Computed values

According to r2SCAN meta-GGA, Ga1 Nb4 Ni1 in P4/mcc, tetragonal has a volume of 16.4 Å³/atom.